Computed values

Formula  Space group  Theory  Result
MgCd2O3  Cc  r²SCAN  cell volume V (24 atoms) 350.6 Å³; volume per atom 14.61 Å³
Ag2CdGeTe4  I-42m  MS0  cell volume V (16 atoms) 504.1 Å³
ZnGeAsP  I2_12_12_1  HSE06  cell volume V 342.2 Å³; number of atoms in the cell 16; volume per atom 21.39 Å³
MnPtBr6  R-3  r²SCAN  cell volume V (hexagonal axes, Z = 3) 635.2 Å³
Ra2HgSeO6  Fm-3m  r²SCAN  cell volume V (Z = 4) 590.4 Å³
InAlSbAs  P3m1  PET-OMAD-S (machine-learned potential)  cell volume V (12 atoms) 341.8 Å³; volume per atom 28.48 Å³
V2MnGe  Ama2  r²SCAN  cell volume V (Z = 4) 208.0 Å³
C22H32O4  P-1  r²SCAN+D3(BJ)-ATM  cell volume V 468.9 Å³; number of atoms in the cell 58; volume per atom 8.084 Å³